DFT results

At the PET-OMat-S+D3(BJ) (machine-learned potential) level, a free-standing 2D crystal of 3R-GaSe (layer count 1) shows a cleaving energy of 0.30 J m-2.